Computed values

crystal; space group; theory; result
MoFe3B4; P-1; MACE-MPA-0 (machine-learned potential); conventional cell volume (16 atoms) 137.0 Å³
Zr2Al3C4; P63/mmc; SevenNet-l3i5 (machine-learned potential); "unit cell volume 218.7 Å³; number of formula units Z 2"
NaFeO6Br; P312; HSE; "unit cell volume 104.9 Å³; number of formula units Z 1"
Zn2SiGeN4; Pc; GGA-PBEsol; "cell volume V (16 atoms) 172.6 Å³; volume per atom 10.79 Å³"
PbYGaO4; I4mm; GGA-PBE; "unit cell volume 191.1 Å³; number of formula units Z 2; volume per atom 13.65 Å³"
RbNaCdTe2; I-4m2; r²SCAN+rVV10; volume of the conventional unit cell (10 atoms) 340.7 Å³
Mg7CdSi4; P-43m; PET-OMat-S (machine-learned potential); "conventional cell volume 258.7 Å³; number of formula units Z 1; volume per atom 21.56 Å³"
HfFe4As2; P42/mnm; r²SCAN; "conventional cell volume 194.6 Å³; number of formula units Z 2"